[r²SCAN+SOC] C4H14F5N2Sc (Ibam), n-type conduction: Seebeck coefficient S at T = 300 K and doping concentration 1e+18 cm⁻³ = -784 μV K⁻¹, Seebeck coefficient S at T = 300 K and doping concentration 1e+19 cm⁻³ = -586 μV K⁻¹, Seebeck coefficient S at T = 300 K and doping concentration 1e+20 cm⁻³ = -387 μV K⁻¹, Seebeck coefficient S at T = 300 K and doping concentration 1e+21 cm⁻³ = -186 μV K⁻¹
[r²SCAN+U shifted to the HSE06 gap] RbK2CrO4 (Fmm2): refractive index extrapolated to infinite wavelength = 1.71, ion-clamped dielectric constant = 2.94, RI at 589 nm = 1.75, birefringence in the long-wavelength limit = 0.033, birefringence at a wavelength of 589 nm = 0.037, energy at which direct absorption first reaches 1 per micrometre = 4.10 eV
[r2SCAN] LaSi3 (Cmcm): real part of the dielectric constant at a wavelength of 633 nm = -3.8, imaginary permittivity ε″ at 633 nm = 17
[TASK] W4C3 (I4/mmm), neutral W vacancy (4-fold site), 35-atom simulation cell: density of electronic states g(E) within roughly 0.4 eV on either side of the Fermi level = 0.365 states/eV per atom
[r²SCAN+rVV10] Bi3Sb2Te2 (C2/m): interband ε_2 averaged over 800–2500 nm = 18
[r2SCAN] Sr2Pd6AuGe (C2/m): number of 4d electrons per palladium atom in filled states = 9.5, band center ε_4d − E_F of occupied Pd states = -2.60 eV, number of 5d electrons per gold atom in filled states = 9.7, band center ε_5d − E_F of occupied Au states = -4.36 eV, number of 4s electrons per germanium atom in filled states = 1.5, band center ε_4s − E_F of occupied Ge states = -9.22 eV
[r2SCAN] K2AlF5(110) surface (P4/mmm), top layer half a layer of K, then F: isotropic surface stress f (tensile positive) = -0.1 N/m
[HSE06] Ca2CdAl7 (P4mm): formation enthalpy = -0.22 eV atom⁻¹
[r2SCAN] YMg2Al2 (I4/mmm): atomic volume = 22.4 Å³ per atom
[HSE06] Ba2RhTaO6 (P63/mmc): calculated smallest valence-to-conduction band separation at the same k-point = 3.76 eV, calculated band gap including spin-orbit coupling = 3.54 eV, calculated direct gap E_g,dir with spin-orbit coupling included = 3.70 eV
[MACE-MPA-0 (machine-learned potential)] MgSi4 (I4/m): lowest ω_opt(Γ) (< 0 if imaginary) = 80.67 cm⁻¹
[r²SCAN+SOC] ZnTaO3F (P-1), n-type conduction: maximum PF/τ at 300 K = 9.8 ×10¹⁰ W/(m K² s), maximum PF/τ at 600 K = 19 ×10¹⁰ W/(m K² s), maximum PF/τ at 900 K = 27 ×10¹⁰ W/(m K² s)